We ran HSE06 on AgP₂ (P2₁/c, No. 14) and found that its calculated direct band gap is 1.36 eV and its bandgap calculated with spin–orbit coupling (SOC) is 1.23 eV.